Within Boltzmann transport at a constant relaxation time (r2SCAN's bands fitted to HSE06's, with spin-orbit coupling), ZrMoTeSeS2 [P-3m1, trigonal] (temperature: 300, bands: hse06, doping: 20) is found to have a thermopower at room temperature for hole doping of 10²⁰ cm⁻³ within the constant scattering time approximation of 111 μV K⁻¹, a transport effective mass of holes for p = 10²⁰ cm⁻³ at room temperature of 1.31 m_e, a p-type Nv*K* at room temperature and a carrier density of 10²⁰ cm⁻³ of 0.5, a p-type PF_max (300 K, τ = 10 fs) of 2.6 μW/(cm K²), a best-axis power factor S²σ at optimal hole doping at room temperature for a relaxation time of 10 fs of 3.8 μW/(cm K²) and a best-to-worst-axis S²σ ratio at room temperature, at the hole concentration that maximizes the best-axis S²σ of 20.5.
Within r²SCAN, Y5Ge3 [P63/mcm] is found to have a real part of the dielectric function at 633 nm of 6.4 and an ε2 at 633 nm of 17.
Within r2SCAN+rVV10, Y4PTe2S [P2/m] is found to have an elastic stiffness constant C44 of 64.6 GPa, an elastic stiffness constant C55 of 64.3 GPa, an elastic stiffness constant C66 of 52.4 GPa, an elastic stiffness constant C15 of -24.0 GPa, an elastic stiffness constant C25 of 23.5 GPa and an elastic stiffness constant C35 of -0.2 GPa.
Nb [Im-3m] (-3% uniaxial strain along [001], other dimensions held) was studied in GFN1-xTB (tight binding), where its strain energy equals 6.328 meV/atom and its uniaxial stress (tension positive) equals -4.629 GPa.